{"compound": "BaClBr", "space_group": "P4/nmm", "method": "HSE06 hybrid DFT", "cell volume [Å³]": 213.8, "number of formula units Z": 2}
{"compound": "monoclinic zirconium molybdate", "space_group": "C2/c", "method": "PET-OMAD-S (machine-learned potential)", "cell volume V [Å³]": 568.3, "number of atoms in the cell": 44, "volume per atom [Å³]": 12.92}
{"compound": "BaSnBi2", "space_group": "Cmcm", "method": "DFT (PBEsol)", "cell volume V [Å³]": 537.6, "number of atoms in the cell": 16, "volume per atom [Å³]": 33.60}
{"compound": "VMnF6", "space_group": "R-3", "method": "r2SCAN+rVV10", "remark": "not the ground state", "cell volume V (hexagonal axes, 24 atoms) [Å³]": 295.9, "volume per atom [Å³]": 12.33}
{"compound": "V₂Zr₃Se₁₀", "space_group": "C2/m", "method": "r2SCAN+D3(BJ)", "unit cell volume [Å³]": 704.5, "number of atoms in the cell": 30, "volume per atom [Å³]": 23.48}
{"compound": "K4SeSO6", "space_group": "P3m1", "method": "r2SCAN+D3(BJ)", "conventional cell volume [Å³]": 215.7, "number of atoms in the cell": 12}
{"compound": "Al₂FeY", "space_group": "Cmcm", "method": "PET-OMat-S (machine-learned potential)", "conventional cell volume (16 atoms) [Å³]": 285.4, "volume per atom [Å³]": 17.84}
{"compound": "Be₂KBO₃F₂", "space_group": "R32", "method": "r2SCAN meta-GGA", "cell volume V (hexagonal axes) [Å³]": 313.3, "number of formula units Z": 3}
{"compound": "SnSi₃C₂Ge₂", "space_group": "P3m1", "method": "PET-OMat-S (machine-learned potential)", "unit cell volume [Å³]": 138.5, "number of formula units Z": 1, "volume per atom [Å³]": 17.31}
{"compound": "WScAcO₆", "space_group": "P312", "method": "r2SCAN meta-GGA", "volume of the unit cell (Z = 1) [Å³]": 130.7}
{"compound": "Au₃AgHf", "space_group": "Amm2", "method": "PET-MAD-S 1.6 (machine-learned potential)", "volume of the unit cell (Z = 4) [Å³]": 365.8, "volume per atom [Å³]": 18.29}
{"compound": "Pd₄CoSc₅", "space_group": "P4/mmm", "method": "r2SCAN meta-GGA", "volume of the unit cell (10 atoms) [Å³]": 174.3}
{"compound": "CdAuNi₂", "space_group": "P4/mmm", "method": "HSE06 hybrid DFT", "cell volume (Z = 1) [Å³]": 57.20}
{"compound": "AgLa₂Si", "space_group": "Fm3̄m", "method": "MS-PBEl", "cell volume V [Å³]": 423.4, "number of atoms in the cell": 16}
{"compound": "Ga₃ScO₃", "space_group": "C2/m", "method": "r2SCAN meta-GGA", "cell volume V [Å³]": 1982, "number of formula units Z": 20}
{"compound": "Sc6PtSeS", "space_group": "P-6", "method": "DFT (PBEsol)", "unit cell volume (Z = 1) [Å³]": 170.5}
{"compound": "ZnYCsSe₃", "space_group": "Cmcm", "method": "r2SCAN+rVV10", "unit cell volume (Z = 4) [Å³]": 710.9}
{"compound": "ordered Ga₀.₅Al₀.₅As", "space_group": "Cm", "method": "MACE-MPA-0+D3(BJ) (machine-learned potential)", "unit-cell volume (16 atoms) [Å³]": 365.2}
{"compound": "CsSbTe", "space_group": "P21/m", "method": "DFT (PBEsol)", "unit cell volume [Å³]": 259.1, "number of atoms in the cell": 6}
{"compound": "PtNd₂Ge₂", "space_group": "I4₁/amd", "method": "r2SCAN meta-GGA", "conventional cell volume (40 atoms) [Å³]": 946.8}
{"compound": "MoAg₂I₄O₁₄", "space_group": "C2/c", "method": "DFT-LDA", "volume of the unit cell (Z = 4) [Å³]": 1110}
{"compound": "VGeSi", "space_group": "F222", "method": "r2SCAN meta-GGA", "unit-cell volume (Z = 8) [Å³]": 323.8, "volume per atom [Å³]": 13.49}
{"compound": "AgAl", "space_group": "Pm3̄m", "method": "AM05", "cell volume [Å³]": 32.26, "number of atoms in the cell": 2}
{"compound": "Au₂Sr₂PSb", "space_group": "Amm2", "method": "HSE12s", "unit cell volume [Å³]": 310.3, "number of formula units Z": 2}
{"compound": "Sn₂Ta₂Ti₇C₆As₂", "space_group": "P2/m", "method": "r2SCAN meta-GGA", "unit cell volume [Å³]": 510.3, "number of atoms in the cell": 38}
{"compound": "HfZr3Ti4As4", "space_group": "Amm2", "method": "PET-OMAD-S (machine-learned potential)", "conventional cell volume (24 atoms) [Å³]": 411.0}
{"compound": "Li4Si2TeSe4S", "space_group": "Cm", "method": "r2SCAN meta-GGA", "unit cell volume (24 atoms) [Å³]": 567.4, "volume per atom [Å³]": 23.64}
{"compound": "GaPtSi", "space_group": "R3̄m", "method": "r2SCAN meta-GGA", "unit cell volume (hexagonal axes, 18 atoms) [Å³]": 299.5}
{"compound": "VTiHfTe₆", "space_group": "P3m1", "method": "r2SCAN+D3(BJ)", "unit cell volume [Å³]": 248.5, "number of formula units Z": 1, "volume per atom [Å³]": 27.61}
{"compound": "Bi₄PtPdBa₂", "space_group": "Amm2", "method": "r2SCAN+rVV10", "unit cell volume (Z = 2) [Å³]": 488.3}
{"compound": "C₆H₄N₂O", "space_group": "P2₁/c", "method": "r2SCAN+D4", "unit cell volume [Å³]": 530.5, "number of atoms in the cell": 52}
{"compound": "InAsF₄", "space_group": "Cmmm", "method": "DFT (PBEsol)", "unit cell volume [Å³]": 217.0, "number of atoms in the cell": 12}